{"compound": "CuI3Zn", "space_group": "P-1", "method": "r2SCAN+rVV10", "EFG Vzz (Cu) [×10²¹ V/m²]": -1.97, "EFG asymmetry parameter η at the Cu site": 0.45, "Cu quadrupolar coupling magnitude [MHz]": 10.5, "Cu NQR frequency ν_NQR (highest line) [MHz]": 5.43, "EFG Vzz (Zn) [×10²¹ V/m²]": 3.79, "EFG asymmetry parameter η at the Zn site": 0.11}
{"compound": "CdO4Sc2", "space_group": "Fd-3m", "system": "carriers: electrons, per-atom: 0.1", "method": "r2SCAN", "r2SCAN superconducting Tc for n-type doping of 0.1 electrons/atom [K]": 12.0, "superconducting critical temperature Tc at an electron doping of 0.1 per atom (anisotropic theory, r2SCAN) [K]": 18.0, "electron-phonon coupling strength calculated with r2SCAN for 0.1 added electrons per atom": 0.92, "ω_log (r2SCAN, electron doping of 0.1 e/atom) [meV]": 17.9}